First-principles data

vanadyl arsenate in P2_1/c, #14, at T = 300 K by r2SCAN+rVV10 -> intragrain lattice thermal conductivity along a for a grain size of 100 nm 7.2 W/(m·K), lattice contribution to the thermal conductivity along b within one grain of size 100 nm 1.8 W/(m·K), κL along c in a single 100 nm grain 6.7 W/(m·K)
MoCr2Si6 in C222, #21, at T = 300 K by r2SCAN -> intragrain lattice thermal conductivity along a for a grain size of 100 nm 11 W/(m·K), lattice contribution to the thermal conductivity along b within one grain of size 100 nm 12 W/(m·K), κL along c in a single 100 nm grain 14 W/(m·K)
CaMn3O(PO4)3 in P2_1/m, #11, at T = 600 K by r2SCAN+U -> intragrain lattice thermal conductivity along a for a grain size of 100 nm 0.95 W/(m·K), lattice contribution to the thermal conductivity along b within one grain of size 100 nm 2.2 W/(m·K), κL along c in a single 100 nm grain 1.3 W/(m·K)
LaZn3N3 in P6_3/mmc, #194, at T = 300 K by r2SCAN -> intragrain lattice thermal conductivity along a for a grain size of 100 nm 2.6 W/(m·K), lattice contribution to the thermal conductivity along b within one grain of size 100 nm 2.6 W/(m·K), κL along c in a single 100 nm grain 2.4 W/(m·K)
AgNi(SO4)2 in P-1, #2, at T = 300 K by r2SCAN+U -> intragrain lattice thermal conductivity along a for a grain size of 100 nm 1.2 W/(m·K), lattice contribution to the thermal conductivity along b within one grain of size 100 nm 1.1 W/(m·K), κL along c in a single 100 nm grain 0.79 W/(m·K)
OsPS in P2_1/c, #14, at T = 300 K by r2SCAN -> intragrain lattice thermal conductivity along a for a grain size of 100 nm 16 W/(m·K), lattice contribution to the thermal conductivity along b within one grain of size 100 nm 15 W/(m·K), κL along c in a single 100 nm grain 18 W/(m·K)
Zr2Pt2GaBi in I-42d, #122, at T = 300 K by r2SCAN -> intragrain lattice thermal conductivity along a for a grain size of 100 nm 4.6 W/(m·K), lattice contribution to the thermal conductivity along b within one grain of size 100 nm 4.6 W/(m·K), κL along c in a single 100 nm grain 4.0 W/(m·K)
barium metasilicate in C2/c, #15, at T = 600 K by r2SCAN -> intragrain lattice thermal conductivity along a for a grain size of 100 nm 1.1 W/(m·K), lattice contribution to the thermal conductivity along b within one grain of size 100 nm 1.1 W/(m·K), κL along c in a single 100 nm grain 1.4 W/(m·K)
Nd2HgO4 in C2/m, #12, at T = 600 K by r2SCAN -> intragrain lattice thermal conductivity along a for a grain size of 100 nm 2.4 W/(m·K), lattice contribution to the thermal conductivity along b within one grain of size 100 nm 2.1 W/(m·K), κL along c in a single 100 nm grain 2.2 W/(m·K)
NaLiNi(PO4)F in P2_1/c, #14, at T = 600 K by r2SCAN+U -> intragrain lattice thermal conductivity along a for a grain size of 100 nm 1.4 W/(m·K), lattice contribution to the thermal conductivity along b within one grain of size 100 nm 1.6 W/(m·K), κL along c in a single 100 nm grain 1.6 W/(m·K)
CaGa2As2 in R-3m, #166, at T = 300 K by r2SCAN -> intragrain lattice thermal conductivity along a for a grain size of 100 nm 5.9 W/(m·K), lattice contribution to the thermal conductivity along b within one grain of size 100 nm 5.9 W/(m·K), κL along c in a single 100 nm grain 4.5 W/(m·K)
Ce4N2Se3 in C2/c, #15, at T = 300 K by r2SCAN -> intragrain lattice thermal conductivity along a for a grain size of 100 nm 1.5 W/(m·K), lattice contribution to the thermal conductivity along b within one grain of size 100 nm 1.8 W/(m·K), κL along c in a single 100 nm grain 1.6 W/(m·K)